Calculated properties

Within r²SCAN+U, pyrophanite (MnTiO3) (space group R-3) is found to have a mean linear CTE at 300 K (r2SCAN+U, full QHA) of 8.7 ppm/°C and a percentage of the positive CTE contribution offset by negative-Grüneisen modes at 300 K (r2SCAN+U) of 0.00 %.